Compound & Space group & Method & Result \\
\hline
LiCdScCl$_{6}$ & P$\bar{3}$1c & r2SCAN shifted to the HSE06 gap & ordinary-ray index of refraction at a wavelength of 589 nm 1.86; refractive index n$_{c}$ at 589 nm 1.83 \\
C$_{12}$H$_{10}$O$_{12}$Pb$_{3}$ & C2/c & r2SCAN+rVV10 shifted to the HSE06 gap & refractive index at 589 nm in a direction 22° from the a axis 1.84; 589 nm refractive index for polarization 25° off the c-axis 1.87; index of refraction along b at a wavelength of 589 nm 1.89 \\
RbCeIn$_{2}$Cl$_{6}$ & R3 & r2SCAN+U shifted to the HSE06 gap & ordinary-ray index of refraction at a wavelength of 589 nm 1.72; refractive index n$_{c}$ at 589 nm 1.71 \\
CsCr3Se3 & P63/m & r2SCAN shifted to the HSE06 gap & ordinary-ray index of refraction at a wavelength of 589 nm 2.65; refractive index n$_{c}$ at 589 nm 2.15 \\